Calculated properties

Ga3Ag4Mg (space group C2/m, no. 12) | r2SCAN meta-GGA | G-modulus: 20.4 GPa | Young's modulus E: 56.4 GPa | Poisson ratio (ν): 0.38 | mass density: 7.99 g/cm3 | bulk modulus: 80.2 GPa | universal anisotropy index (5G_V/G_R + K_V/K_R − 6): 1.6
CrZnF6 (space group R-3, no. 148) | r2SCAN meta-GGA | lowest q = 0 optical phonon frequency ν_opt (minus sign if imaginary): 125.2 1/cm
Zr2Ni2AlBi (space group I-42d) | HSE06 hybrid DFT | calculated VBM–CBM gap: 0.7 eV
Ba2LaPaO6 (space group Fm-3m) | r2SCAN meta-GGA | mass density: 6.64 g/cm3 | energy above the lowest-energy combination of other phases: 85 meV atom⁻¹ | E_coh: 6.63 eV/atom
Al2MnCr3 (space group P4/mmm, no. 123) | Meep, on r2SCAN | wire-grid polarizer extinction ratio at 248 nm: 26.7 dB | wire-grid polarizer transmittance at 248 nm: 46 %
Ca2Ba2Sb2S (space group I4/mmm, no. 139), p-type carriers | HSE06 with spin–orbit coupling | peak relaxation-time-normalized power factor at room temperature: 5.8 ×10¹⁰ W/(m K² s) | peak relaxation-time-normalized power factor at 600 K: 14 ×10¹⁰ W/(m K² s) | peak relaxation-time-normalized power factor at 900 K: 21 ×10¹⁰ W/(m K² s)
Ga2SeS (space group R3m, no. 160), +0.5% strain applied along the [1-100] axis | r2SCAN+D3(BJ) | atomic volume: 23 Å³/atom
ScNdSb (space group I4/mmm, no. 139) | LDA+U | magnetic moment: 1.6 μB/atom
WYN3 (space group C2/c, no. 15), H_i center | HSE06 hybrid DFT | (+/0) thermodynamic transition level above the valence band edge: 2.74 eV | (+/0) thermodynamic transition level below the conduction band edge: 0.63 eV | (0/−) thermodynamic transition level above the valence band edge: 3.07 eV | (0/−) thermodynamic transition level below the conduction band edge: 0.31 eV
CaGeO3 garnet, La_Ca center, 8e (0, 0.25, 0.37), under optimal growth conditions for forming this defect | r2SCAN with HSE06 band edges | ΔH_f (E_F = E_VBM + E_g/2): -0.48 eV
monoclinic BiBa2SbO6, (31-1) facet, O termination above O and O | r2SCAN meta-GGA | specific surface energy: 0.7 J/m²
LiGe2N3 (space group Cmc21, no. 36) | r2SCAN meta-GGA | principal component of the electric field gradient at the lithium site: -0.131 ×10²¹ V/m² | η of the EFG at Li: 0.88 | absolute value of the nuclear quadrupole coupling constant of lithium: 0.127 MHz | Li NQR frequency ν_NQR (highest line): 0.071 MHz | principal component of the electric field gradient at the germanium site: -8.24 ×10²¹ V/m² | η of the EFG at Ge: 0.10